First-principles data

| Formula | Space group | Functional | Remark | Magnetic moment [μB per formula unit] |
|---|---|---|---|---|
| PbCdYb | P-6m2 | BEEF-vdW | - | 0.00 |
| MgYNd2O5Cl | P21/c | r²SCAN+rVV10 | 4f moments left out | 0.00 |
| Mg15ZnB144N16 | R3m | r2SCAN | - | 0.00 |
| Bi4TlS7 | P-3m1 | r²SCAN+rVV10 | - | 0.00 |